Computed values

RhLiAgNaH6 in P3m1, #156
functional: HSE06 hybrid DFT
remark: doubtful: it includes the strain energy of another functional's geometry
enthalpy of mixing ΔH_mix from the P-3m1 end members Na2LiRhH6 and Ag2LiRhH6: 6.849 meV atom⁻¹